r2SCAN+rVV10 shifted to the HSE06 gap predicts that monoclinic C₄H₁₂Cl₂FeO₄ (space group P2₁/c) has a n(589 nm) at 55° from the a axis of 1.55, a n(589 nm) at 26° from c of 1.57 and a b-axis refractive index at 589 nm of 1.62.
r2SCAN shifted to the HSE06 gap + SOC predicts that tetragonal KNpF₈ (space group P4/nmm) has a refractive index at 589 nm (E ⊥ c) of 1.98 and a refractive index along the c axis at 589 nm of 1.99.
r2SCAN shifted to the HSE06 gap + SOC gives monoclinic KPb₂LaBr₈ (space group P2/m) a n(589 nm) at 37° from c of 2.05, a n(589 nm) at 38° from the a axis of 2.10 and a b-axis refractive index at 589 nm of 2.12.
r2SCAN shifted to the HSE06 gap gives K2SiTe3O12 (space group R-3m) a refractive index at 589 nm (E ⊥ c) of 1.82 and a refractive index along the c axis at 589 nm of 1.90.
r2SCAN+rVV10 shifted to the HSE06 gap gives rhombohedral SrMg₃Br₈ (space group R-3m) a refractive index at 589 nm (E ⊥ c) of 1.86 and a refractive index along the c axis at 589 nm of 1.83.
r2SCAN+rVV10 shifted to the HSE06 gap gives orthorhombic RhOF (space group Pmmn) a refractive index for 589 nm light polarised parallel to the a-axis of 2.58, a b-axis refractive index at 589 nm of 6.03 and a refractive index along the c axis at 589 nm of 2.19.
r2SCAN+U+rVV10 shifted to the HSE06 gap predicts that monoclinic Cs₂Co(CO₃)₂ (space group C2/m) has a refractive index along c* at a wavelength of 589 nm of 1.62, a n(589 nm) at 3° from the a axis of 1.77 and a b-axis refractive index at 589 nm of 1.78.
r2SCAN+rVV10 shifted to the HSE06 gap predicts that C7H5KO5S (space group P-1) has a RI at 589 nm (vibration direction 38° from b) of 1.54, a n(589 nm) at 28° from the a axis of 1.84 and a n(589 nm) at 17° from c of 1.93.